Simulation summary

DFT-PBEsol run on In3Al2AsSb4 [R3m] finished: volume of the conventional unit cell (hexagonal axes) = 932.0 Å³, number of formula units Z = 3
DFT-r2SCAN run on Bi4SnSe4 [No. 12] finished: unit cell volume = 578.3 Å³, number of atoms in the cell = 18, volume per atom = 32.13 Å³
MACE-MPA-0 (machine-learned potential) run on SrAg3 [No. 166] finished: conventional cell volume (hexagonal axes, Z = 3) = 311.1 Å³
DFT-HSE06 run on Fe2Pt7 [No. 69] finished: unit cell volume (36 atoms) = 531.3 Å³
DFT-PBEsol run on CoPd3 [No. 139] finished: cell volume = 109.7 Å³, number of atoms in the cell = 8, volume per atom = 13.71 Å³
optB88-vdW run on wurtzite BAs [P63mc] finished: conventional cell volume = 57.40 Å³, number of formula units Z = 2
DFT-r2SCAN run on LaFe3CoP12 [No. 148] finished: volume of the conventional unit cell (hexagonal axes) = 711.4 Å³, number of atoms in the cell = 51, volume per atom = 13.95 Å³
DFT-r2SCAN run on MnScVO4 [No. 91] finished: volume of the unit cell = 320.3 Å³, number of formula units Z = 4
GFN1-xTB (tight binding) run on zinc-blende GaAs [F-43m] finished: volume of the unit cell = 192.8 Å³, number of atoms in the cell = 8, volume per atom = 24.10 Å³
r²SCAN+rVV10 run on VHf2S3Se3 [No. 156] finished: cell volume V (9 atoms) = 201.0 Å³
DFT (LDA) run on Ir4C [Pm-3m] finished: cell volume (5 atoms) = 64.20 Å³, volume per atom = 12.84 Å³
DFT-r2SCAN run on WAlO4 [No. 12] finished: volume of the unit cell (24 atoms) = 238.4 Å³, volume per atom = 9.935 Å³
DFT-PBEsol run on WMo3Ru4 [No. 187] finished: cell volume = 114.9 Å³, number of atoms in the cell = 8, volume per atom = 14.36 Å³
DFT-PBEsol run on BC8 silicon finished: unit cell volume = 288.9 Å³, number of atoms in the cell = 16
DFT-r2SCAN run on pentatitanium trisilicide [No. 193] finished: volume of the conventional unit cell = 245.3 Å³, number of atoms in the cell = 16
vdW-DF3-opt2 run on BiSbTe2Br2 [No. 6] finished: cell volume (Z = 1) = 202.5 Å³